DFT results

crystal, symmetry, method, result
magnesium mercury zinc telluride MgHg₂Zn₅Te₈, No. 156, DFT (PBE), conventional cell volume 507.8 Å³; number of formula units Z 1; volume per atom 31.74 Å³
scandium zinc nitride Sc₃Zn₃N, No. 227, r2SCAN+rVV10, unit-cell volume 1710 Å³; number of atoms in the cell 112
V-Au compound V₈Au, No. 139, MACE-MPA-0 (machine-learned potential), volume of the unit cell 248.6 Å³; number of atoms in the cell 18
Au2Ag7, P-62m, r2SCAN meta-GGA, unit-cell volume 157.6 Å³; number of formula units Z 1
BaSbH, No. 1, DFT (PBEsol), unit-cell volume 165.2 Å³; number of atoms in the cell 6
GeTe, No. 194, SevenNet-0 (machine-learned potential), volume of the unit cell 109.3 Å³; number of atoms in the cell 4; volume per atom 27.33 Å³
PdAuAgCu, P4mm, HSE06 hybrid DFT, unit cell volume 62.01 Å³; number of atoms in the cell 4
V-Zn compound VZn₃, No. 221, DFT (PBEsol), conventional cell volume (4 atoms) 53.18 Å³
B2 ScPd, -, r2SCAN meta-GGA, conventional cell volume (Z = 1) 35.74 Å³; volume per atom 17.87 Å³
Ga₃SiCN₃, No. 6, HSE06+D3, volume of the unit cell 86.24 Å³; number of formula units Z 1
LaW2SiGeC, P4mm, HISS, unit-cell volume 98.20 Å³; number of atoms in the cell 6
rock salt TiN, No. 225, DFT (PBEsol), unit-cell volume (Z = 4) 74.64 Å³
La-Au-Zn compound La₃Au₄Zn₂, No. 38, r2SCAN meta-GGA, volume of the unit cell (Z = 2) 420.8 Å³; volume per atom 23.38 Å³
Sc2AlN3, I4/mmm, r2SCAN meta-GGA, cell volume (12 atoms) 126.6 Å³
RuNi2Si3, P4/mmm, r2SCAN meta-GGA, unit cell volume 68.66 Å³; number of atoms in the cell 6
AsSe, R-3m, DFT-LDA, conventional cell volume (hexagonal axes) 123.5 Å³; number of formula units Z 3
cinnabar (HgS), No. 154, rVV10, conventional cell volume 150.4 Å³; number of formula units Z 3
Na-Cu compound NaCu₂, No. 227, AM05, conventional cell volume 364.3 Å³; number of atoms in the cell 24; volume per atom 15.18 Å³
rubidium hafnium sulfide Rb₂HfS₃, No. 63, r2SCAN+rVV10, volume of the conventional unit cell 720.7 Å³; number of atoms in the cell 24
B₂NSb, No. 187, PBE+rVV10L, cell volume V (4 atoms) 62.44 Å³; volume per atom 15.61 Å³
potassium rhodium arsenide KRh₂As₂, No. 139, r2SCAN meta-GGA, cell volume V (10 atoms) 214.4 Å³
Cu₃AgSi₂Se₆, No. 1, DFT (PBEsol), volume of the unit cell (12 atoms) 253.4 Å³
scandium indium nitride Sc₂InN, No. 63, DFT (PBEsol), volume of the conventional unit cell 262.5 Å³; number of formula units Z 4; volume per atom 16.41 Å³
Ir-Ni compound IrNi₃, No. 44, SevenNet-0 (machine-learned potential), cell volume (8 atoms) 95.26 Å³